Computed values

Formula & Space group & Method & Remark & Result \\
\hline
ThCr2Si2-type BaPd$_2$As$_2$ & - & PBE & - & unit cell volume 217.7 Å³; number of formula units Z 2 \\
YAgPoO & P4/nmm, #129 & r2SCAN & - & unit cell volume 171.6 Å³; number of atoms in the cell 8 \\
CdAlON & Pca2$_1$, #29 & HSE06 & - & unit cell volume (16 atoms) 203.2 Å³; volume per atom 12.70 Å³ \\
MnB$_2$O$_4$ & P2$_1$/c, #14 & r2SCAN+U & - & unit cell volume 466.5 Å³; number of atoms in the cell 56 \\
RhCo$_3$Ni$_2$Ga$_6$ & I4/mmm, #139 & HSE06 & doubtful & unit cell volume (24 atoms) 302.6 Å³ \\
Ru2PO5 & I41/amd & CHGNet 0.3.0 (machine-learned potential) & - & unit cell volume (32 atoms) 372.0 Å³ \\
ScSbO$_4$ & I4$_1$md, #109 & r2SCAN & - & unit cell volume 284.4 Å³; number of atoms in the cell 24 \\
Hf$_2$TcPt & Fm$\bar{3}$m, #225 & r2SCAN & - & unit cell volume 281.0 Å³; number of formula units Z 4 \\
LaPdSb & F$\bar{4}$3m, #216 & vdW-DF-cx+U & - & unit cell volume (12 atoms) 309.6 Å³; volume per atom 25.80 Å³ \\
CaMg$_2$Au$_2$ & I4/mmm, #139 & vdW-DF3-opt2 & - & unit cell volume 221.3 Å³; number of atoms in the cell 10 \\
YHfZn$_4$ & P4/mmm, #123 & r2SCAN & - & unit cell volume 106.0 Å³; number of atoms in the cell 6 \\
BaMg2Si2 & I4/mmm & PBE & - & unit cell volume (10 atoms) 239.8 Å³ \\
Te$_5$Se$_3$O$_{16}$ & Pm, #6 & r2SCAN+D4 & - & unit cell volume 368.1 Å³; number of atoms in the cell 24; volume per atom 15.34 Å³ \\
Zr2VRe3 & P63/mmc & r2SCAN & - & unit cell volume (Z = 2) 205.6 Å³; volume per atom 17.13 Å³ \\
K$_2$Hg$_7$ & P$\bar{3}$m1, #164 & MACE-MPA-0 (machine-learned potential) & - & unit cell volume (Z = 1) 289.9 Å³ \\
Si$_2$GeO$_6$ & C222, #21 & PBE+D3(BJ) & - & unit cell volume 263.8 Å³; number of formula units Z 2 \\
Al$_3$PAs$_2$ & P3m1, #156 & PBE & - & unit cell volume (Z = 2) 271.3 Å³; volume per atom 22.61 Å³ \\
PdTe & F$\bar{4}$3m, #216 & HSEsol & - & unit cell volume (Z = 4) 206.0 Å³ \\
MnAlSi & I4mm, #107 & HISS & - & unit cell volume (6 atoms) 69.11 Å³ \\
TaAu$_3$ & P6$_3$/mmc, #194 & r2SCAN & - & unit cell volume 139.8 Å³; number of formula units Z 2; volume per atom 17.47 Å³ \\
Mg$_3$BeGe$_4$P$_8$ & C2, #5 & PBEsol & - & unit cell volume (32 atoms) 664.7 Å³ \\
YInS$_2$ & R3m, #160 & PET-OMat-S (machine-learned potential) & - & unit cell volume (hexagonal axes) 313.3 Å³; number of atoms in the cell 12; volume per atom 26.11 Å³ \\
cubic spinel CdCr$_2$O$_4$ & - & HSE06+D3 & - & unit cell volume (Z = 8) 623.3 Å³ \\
Ce$_6$PuMg$_2$ & C2/m, #12 & r2SCAN & - & unit cell volume 502.6 Å³; number of formula units Z 2 \\
Co$_2$NiAl$_2$ & R3m, #160 & PBEsol & - & unit cell volume (hexagonal axes, 15 atoms) 170.5 Å³ \\
hcp Mg & P6$_3$/mmc, #194 & WC & - & unit cell volume (2 atoms) 45.06 Å³; volume per atom 22.53 Å³ \\
SiGe & I212121 & r2SCAN & - & unit cell volume 341.8 Å³; number of atoms in the cell 16 \\
ScSi$_2$VO$_8$ & I$\bar{4}$m2, #119 & LDA & - & unit cell volume (24 atoms) 230.1 Å³; volume per atom 9.589 Å³ \\
AgCuBeSiTe$_4$ & I$\bar{4}$, #82 & HSE06 & - & unit cell volume (Z = 2) 425.6 Å³ \\
PbSnSe3 & R3m & r2SCAN+rVV10 & - & unit cell volume (hexagonal axes, Z = 3) 411.8 Å³; volume per atom 27.45 Å³ \\
Sn$_3$Se$_4$Te$_2$ & P$\bar{3}$m1, #164 & r2SCAN+rVV10 & - & unit cell volume 254.7 Å³; number of atoms in the cell 9 \\
Cd5Be3S7Te & Cm & PBEsol & - & unit cell volume 676.9 Å³; number of formula units Z 2 \\